When Ca2Ag2Ga (C2/m) is calculated with r2SCAN meta-GGA, the perceptual lightness L* is 85, the CIELAB red-green coordinate a* is -1, the CIELAB b* (+ yellow, − blue) is 3 and the C* is 3.